{"compound": "Mn₂Ge", "space_group": "P6₃/mmc, no. 194", "method": "r²SCAN", "unit cell volume (Z = 2) [Å³]": 88.80, "volume per atom [Å³]": 14.80}
{"compound": "Ba2SrCa", "space_group": "P4mm", "method": "GGA-PBEsol", "unit cell volume [Å³]": 207.4, "number of formula units Z": 1, "volume per atom [Å³]": 51.85}